LaCoO2 (space group R-3m) | r2SCAN+U | total moment μ_tot 0.00 μB per formula unit
LaBi2FeO6 (space group R3) | r2SCAN+rVV10 (remark: another spin order may be lower) | total moment μ_tot 5.0 μB per formula unit
K2LiCo3F12 (space group C2/m) | PBE+U (remark: another spin order may be lower) | total moment μ_tot 4.00 μB per formula unit
MnNi5Zn6 (space group Immm) | PBEsol | total moment μ_tot 3.23 μB per formula unit
ZnSnF6 (space group R-3) | r2SCAN+rVV10 | total moment μ_tot 0.00 μB per formula unit
CaCo4In6 (space group I-42m) | HSE06 (remark: other calculations of this phase find no net moment) | total moment μ_tot 6.51 μB per formula unit
Co3Ga (space group Pm-3m) | SCAN | total moment μ_tot 4.53 μB per formula unit
Li2IrF (space group P63/mmc) | optB86b-vdW | total moment μ_tot 0.00 μB per formula unit